{"formula": "TaNbNi₆", "sg": "P4/mmm", "xc": "revTPSS", "net moment per formula unit [μB]": 0.00}
{"formula": "GdCr₂Ge₂", "sg": "I4/mmm", "xc": "rMS-RPBEl", "magnetic moment [μB per formula unit]": 7.05}
{"formula": "Sc2VRh5B2", "sg": "P4/mbm", "xc": "r2SCAN", "total spin moment [μB per formula unit]": 0.00}
{"formula": "Mn3CoP4", "sg": "Pm", "xc": "r2SCAN", "net magnetic moment [μB per formula unit]": 0.00}